Simulation summary

When AlY$_{6}$Ge$_{2}$S$_{14}$ (P3) is calculated with r²SCAN, the cell volume is 981.2 Å³ and the number of formula units Z is 2.

When Zn4SnSiO8 (F-43m) is calculated with SevenNet-l3i5 (machine-learned potential), the cell volume is 622.2 Å³, the number of formula units Z is 4 and the volume per atom is 11.11 Å³.

When tsumoite (BiTe) is calculated with PET-OMat-S+D3(BJ) (machine-learned potential), the cell volume is 406.6 Å³, the number of atoms in the cell is 12 and the volume per atom is 33.88 Å³.

We ran GGA-PBEsol on AlVC2 (P63mc) and found that its cell volume is 92.00 Å³ and its number of atoms in the cell is 8.

When palladium nickel germanide (Pd$_{2}$NiGe$_{4}$) (R$\bar{3}$m) is calculated with GGA-PBEsol, the cell volume (hexagonal axes) is 339.9 Å³ and the number of atoms in the cell is 21.

When C$_{2}$H$_{9}$Cl$_{2}$N$_{5}$ (P2$_{1}$/c) is calculated with r2SCAN+rVV10, the cell volume (72 atoms) is 688.3 Å³.

When thallium chloride (TlCl$_{3}$) (C2/m) is calculated with rev-vdW-DF2, the cell volume is 453.0 Å³ and the number of formula units Z is 4.

When NiRuAs (P4/nmm) is calculated with GGA-PBE, the cell volume is 80.34 Å³ and the number of formula units Z is 2.

We ran rigid-ion Morse (force field) on kyanite (Al2SiO5) (P-1) and found that its cell volume is 290.8 Å³, its number of atoms in the cell is 32 and its volume per atom is 9.087 Å³.

When Al3GaP3As (Cm) is calculated with GGA-PBEsol, the cell volume is 335.2 Å³, the number of formula units Z is 2 and the volume per atom is 20.95 Å³.

We ran GGA-PBE on La3B12O2 (I4/mmm) and found that its cell volume (34 atoms) is 396.8 Å³.

When RbPS2 (Cc) is calculated with GGA-PBEsol, the cell volume (16 atoms) is 479.7 Å³.

We ran GFN1-xTB (tight binding) on Ga$_{4}$In$_{3}$N$_{6}$As (Cm) and found that its cell volume (28 atoms) is 440.4 Å³ and its volume per atom is 15.73 Å³.

When gallium tin tantalum oxide (GaSnTaO$_{6}$) (Pnc2) is calculated with r2SCAN+rVV10, the cell volume is 394.9 Å³ and the number of formula units Z is 4.

We ran r²SCAN on Ba2Sc8Pd7Sb8S2 (P-4m2) and found that its cell volume (Z = 1) is 629.6 Å³.

When Pb$_{3}$Mg$_{2}$Se$_{3}$S$_{2}$ (Imm2) is calculated with GGA-PBEsol, the cell volume (Z = 2) is 486.4 Å³ and the volume per atom is 24.32 Å³.

When copper mercury oxide (Cu$_{2}$Hg$_{2}$O$_{5}$) (P4$_{2}$/m) is calculated with r2SCAN+rVV10, the cell volume is 224.6 Å³, the number of atoms in the cell is 18 and the volume per atom is 12.48 Å³.

When NiAl2 (P-3m1) is calculated with GGA-PBEsol, the cell volume is 40.67 Å³, the number of atoms in the cell is 3 and the volume per atom is 13.56 Å³.

When the Li-Zn-Ga compound Li$_{2}$ZnGa (F$\bar{4}$3m) is calculated with r²SCAN, the cell volume is 227.7 Å³ and the number of atoms in the cell is 16.

When the Ba-Sr-Ca compound Ba$_{2}$SrCa (Cmm2) is calculated with optB88-vdW, the cell volume is 416.5 Å³, the number of formula units Z is 2 and the volume per atom is 52.06 Å³.

We ran GGA-PBE on titanium zirconium sulfide (TiZr$_{2}$S$_{6}$) (Immm) and found that its cell volume is 351.9 Å³ and its number of atoms in the cell is 18.

We ran SevenNet-l3i5 (machine-learned potential) on AsNbO$_{4}$ (Cmc2$_{1}$) and found that its cell volume is 334.1 Å³, its number of formula units Z is 4 and its volume per atom is 13.92 Å³.

When mercury tin fluoride (HgSnF$_{6}$) (R$\bar{3}$) is calculated with r²SCAN, the cell volume (hexagonal axes) is 365.2 Å³ and the number of atoms in the cell is 24.

We ran r²SCAN on calcium europium manganese nitride (Ca$_{5}$EuMn$_{2}$N$_{6}$) (Pm) and found that its cell volume (14 atoms) is 225.8 Å³.

We ran r2SCAN+D3(BJ) on zirconium tin selenide (Zr$_{3}$SnSe$_{8}$) (R$\bar{3}$m) and found that its cell volume (hexagonal axes) is 948.7 Å³ and its number of atoms in the cell is 36.

When SiCl$_{4}$ (I$\bar{4}$2m) is calculated with r2SCAN+D3(BJ), the cell volume (10 atoms) is 283.7 Å³.

We ran r²SCAN on CaRu2 (Fd-3m) and found that its cell volume (Z = 8) is 429.8 Å³.

When Ir$_{4}$P$_{4}$Te$_{3}$S (R3) is calculated with HSE, the cell volume (hexagonal axes, 36 atoms) is 630.6 Å³.

We ran HSE on the Sc-Au-Ga compound ScAu$_{2}$Ga$_{4}$ (R$\bar{3}$m) and found that its cell volume (hexagonal axes) is 379.7 Å³ and its number of atoms in the cell is 21.

When Hf$_{2}$Y$_{4}$AsP$_{5}$ (C2/m) is calculated with GGA-PBEsol, the cell volume is 490.8 Å³ and the number of formula units Z is 2.

When HgMn$_{5}$S$_{4}$Se$_{2}$ (P3m1) is calculated with SevenNet-0 (machine-learned potential), the cell volume is 293.5 Å³, the number of formula units Z is 1 and the volume per atom is 24.46 Å³.

We ran AM05 on titanium palladium germanide (TiPdGe$_{2}$) (Pmn2$_{1}$) and found that its cell volume is 124.6 Å³ and its number of atoms in the cell is 8.